Compound; Space group; Functional; Remark; Result
Rh2Co5RuNi4; Cm; SOGGA; another spin order may be lower; net magnetic moment 12.86 μB/formula unit
hexagonal Sc3NiGa3Si2; No. 189; r2SCAN; -; total spin moment 0.00 μB per formula unit
PaFe2; Fd-3m; r2SCAN; -; total magnetization per formula unit 2.85 μB
K2LiCrH6; P-3m1; LDA; other calculations of this phase find no net moment; total magnetization per formula unit 3.0 μB
LiRh3O6; C2/m; r2SCAN; the magnetic order is undecided; total magnetic moment per formula unit 0.86 μB
tetragonal ErSi2; -; r2SCAN; "doubtful: it relaxed to a cell whose proportions differ from the given one's by over 8%; another spin order may be lower"; net moment per formula unit 2.52 μB
hexagonal Mn3Cu4Ge2; No. 189; r2SCAN+rVV10; -; net magnetic moment 10.74 μB per formula unit
cubic HfV4W; No. 216; r2SCAN; -; total magnetization per formula unit 0.30 μB
orthorhombic NaPdPt; No. 74; r2SCAN; -; total spin moment per formula unit 0.00 μB
orthorhombic FeCo7; No. 25; r2SCAN; another spin order may be lower; magnetic moment 14.99 μB/formula unit
NdOs4P12; Im-3; r2SCAN; 4f moments left out; total magnetic moment 0.00 μB per formula unit
orthorhombic Fe3GeSi3; No. 51; r2SCAN; -; total magnetic moment 0.00 μB/formula unit